formula, space group, functional, remark, result
BiZn₃PAs₂, "P6̄m2, No. 187", PBEsol, -, unit cell volume 183.8 Å³; number of formula units Z 1
Pd₃Au₄Mn₂, "C2/m, No. 12", HSE03, not the ground state, volume of the conventional unit cell (Z = 2) 294.3 Å³